According to DFT (r2SCAN), RhBa2O3F in P4/nmm has a n(F 2p) per atom summed over filled states of 5.7 and a VBM-referenced center of mass of the occupied F 2p partial DOS of -5.93 eV.
According to r²SCAN+rVV10 and r²SCAN, Na2CdSnS4 in I-4 has an average energy of the polar longitudinal-optic modes of 33 meV.
According to DFT (r2SCAN), Ba2Pd5Sn3 in Ibam has a Fermi-level DOS including spin-orbit effects of 0.49 per eV per atom.
At the DFT-LDA level, Ag3GeS4 in Pmn21 shows a D(E) averaged from about 0.4 eV below to about 0.4 eV above EF of 0.593 states/eV per atom.
At the DFT (r2SCAN) level, Rh5Hf3 in Pbam shows a shear modulus μ of 72.3 GPa, a Young modulus of 194 GPa, a Poisson's ratio of 0.35, a mass density of 13.5 g/cc, an inverse volume compressibility of 209 GPa and a universal anisotropy factor AU of 0.36.
At the PBEsol+DMFT level, Al3CuNi2 in P-3m1 shows a highest long-lived on-site d-electron moment in the paramagnetic (PM) phase of 0.019 μ_B, a maximum instantaneous local moment of a d shell of 0.922 μ_B and a quasiparticle mass enhancement of 1.097.
According to EAM (force field), Pt8W3Mo in Immm has an isotropic shear modulus μ (Hill approximation) of 49.75 GPa, a Hill-averaged Young's modulus of 138.6 GPa, a maximum phonon frequency at Γ (simulation cell) of 205.9 cm⁻¹, an E_mix (ref. MoPt2 and WPt2, both P6/mmm) of -1.756 meV per atom, a ν_VRH of 0.393 and a longitudinal sound speed in the polycrystalline material of 3.893 km s⁻¹.
At the r²SCAN+rVV10 level, GaInSeS2 in Cmc21 (at T = 600 K) shows an intragrain lattice thermal conductivity along a for a grain size of 100 nm of 2.3 W/mK, an intragrain lattice thermal conductivity along b for a grain size of 100 nm of 0.38 W/mK and a phonon thermal conductivity in the c direction inside one 100 nm grain of 1.9 W/mK.
At the hybrid DFT (HSE06) level, Bi3PrSe6 in P21/m (remark: 4f levels left out) shows a calculated bandgap of 1.35 eV.
At the r²SCAN+rVV10 level, the (100) face of Cs2Ge2Se5 in C2/c (Se termination above Se and Cs) shows a directionally averaged tensile surface stress of 0.1 N/m.
At the HSE06 + SOC level, free holes in Sn2BiYO7 in Imma shows a (S²σ/τ)_max at T = 300 K of 5.0 ×10¹⁰ W/(m K² s), a (S²σ/τ)_max at T = 600 K of 15 ×10¹⁰ W/(m K² s) and a (S²σ/τ)_max at T = 900 K of 26 ×10¹⁰ W/(m K² s).
According to hybrid DFT (HSE06), FeTmO3 in Pnma (remark: 4f levels left out) has a calculated Eg^dir of 3.67 eV.